First-principles data

PBEsol run on Lu₂Co₁₅Ru₂ in R-3m finished: total spin moment = 22.93 μB per formula unit
r²SCAN+rVV10 run on Nd₃ZnO in Cmcm (remark: 4f moments left out) finished: total spin moment = 0.00 μB per formula unit
r2SCAN run on Ni₃TeO₆ (trinickel tellurate) in Ia-3 finished: total spin moment = 0.00 μB per formula unit
r²SCAN+rVV10 run on Sr₂P₂Se₆ in P2₁/c finished: total spin moment = 0.00 μB per formula unit
LDA+U run on H₂NiO₂ in C2/m finished: total spin moment = 0.00 μB per formula unit
PBEsol run on PtPd₃Ni₄ in I4/mmm finished: total spin moment = 4.27 μB per formula unit
PBE+U run on Eu₃Co₅Ni₃Zn₄ in P6₃mc (remark: another spin order may be lower) finished: total spin moment = 14.78 μB per formula unit
r2SCAN run on Fe12Pd4N3 in P4/mmm finished: total spin moment = 35.50 μB per formula unit
r2SCAN run on WBe4C3 in P63/mmc finished: total spin moment = 0.00 μB per formula unit
r2SCAN run on MgRuZn₂ in P4/mmm finished: total spin moment = 0.47 μB per formula unit
r²SCAN+U run on MnCrBO₄ in Pnma finished: total spin moment = 0.00 μB per formula unit
r2SCAN run on SrCa₂MoO₆ in P-1 finished: total spin moment = 0.00 μB per formula unit
LDA run on Tl₂LiMnH₆ in P-3m1 (remark: another spin order may be lower) finished: total spin moment = 1.99 μB per formula unit
LAK run on Sr₂VPtO₆ in P4/mmm (remark: another spin order may be lower) finished: total spin moment = 0.54 μB per formula unit
r2SCAN run on Zr₃₆BeAl₁₇C₁₈ in P-6m2 finished: total spin moment = 0.00 μB per formula unit
PBEsol run on Fe₇GaN₂ in P4/mmm (remark: another spin order may be lower) finished: total spin moment = 10.43 μB per formula unit
r2SCAN run on Cs₂HfS₃ in Cmcm finished: total spin moment = 0.00 μB per formula unit
r2SCAN run on Zr2Co3Sn in P-3m1 finished: total spin moment = 3.0 μB per formula unit
r²SCAN+U run on CaMnGeO₄ in Pnma finished: total spin moment = 0.00 μB per formula unit
PBEsol run on Co₃Pd₂Fe₃ in P3m1 (remark: another spin order may be lower) finished: total spin moment = 13.37 μB per formula unit
PBE run on TaCo in P-6m2 (remark: another spin order may be lower) finished: total spin moment = 0.95 μB per formula unit
HSE06 run on Li₂ZnGeS₄ in Pc finished: total spin moment = 0.00 μB per formula unit
r²SCAN+rVV10 run on InAl₂N₃ in Cmc2₁ finished: total spin moment = 0.00 μB per formula unit
r2SCAN run on Ce(SH)₂Br in P2₁/m finished: total spin moment = 0.00 μB per formula unit
LDA run on Cu₂Cl₃ in R-3c (remark: another spin order may be lower) finished: total spin moment = 0.74 μB per formula unit
r²SCAN+U+rVV10 run on Bi₂Fe₂O₅ in P-3 finished: total spin moment = 0.00 μB per formula unit
r²SCAN+U run on Pb₂ThO₄ in P4₂/mbc finished: total spin moment = 0.00 μB per formula unit
MVS run on MnFeAl in P4/nmm (remark: other calculations of this phase find no net moment) finished: total spin moment = 5.28 μB per formula unit
PBEsol run on Li₃Co₂TaO₆ in C2/m (remark: another spin order may be lower) finished: total spin moment = 6.09 μB per formula unit
r2SCAN run on Y₂Ge in Pnma finished: total spin moment = 1.9 μB per formula unit
r²SCAN+rVV10 run on VP5O15 in Pc finished: total spin moment = 2.00 μB per formula unit
r2SCAN run on LiPaO₃ in R-3c finished: total spin moment = 0.00 μB per formula unit